Computed values

When Ga2BN3 [Imm2] is calculated with r2SCAN meta-GGA, the hole effective mass (harmonic mean over directions) is 0.480 mₑ.
When TlKS [P2$_{1}$/m, monoclinic] is calculated with mBEEF, the hole effective mass (harmonic mean over directions) is 1.169 mₑ.
When Ga$_{2}$AgLiS$_{4}$ [I-4, tetragonal] is calculated with AM05, the hole effective mass (harmonic mean over directions) is 0.673 mₑ.
We ran MS1 on C4H20B4Cl2N2O6 [P-1] (at 3 GPa) (remark: doubtful) and found that its hole effective mass (harmonic mean over directions) is 5.545 mₑ.
When C$_{18}$H$_{8}$N$_{4}$O$_{2}$ [C2/m, monoclinic] is calculated with r2SCAN+D3(BJ)-ATM (remark: doubtful), the hole effective mass (harmonic mean over directions) is 1.955 mₑ.
We ran DFT-LDA on Tl6AsPO8 [P3] and found that its hole effective mass (harmonic mean over directions) is 1.635 mₑ.
When Al$_{2}$HgCu$_{2}$S$_{5}$ [Cc, monoclinic] is calculated with r2SCAN meta-GGA, the hole effective mass (harmonic mean over directions) is 0.578 mₑ.
We ran r2SCAN+D3(BJ) on ordered Hf$_{0.75}$Zr$_{0.25}$O$_{2}$ [Pm, monoclinic] and found that its hole effective mass (harmonic mean over directions) is 1.115 mₑ.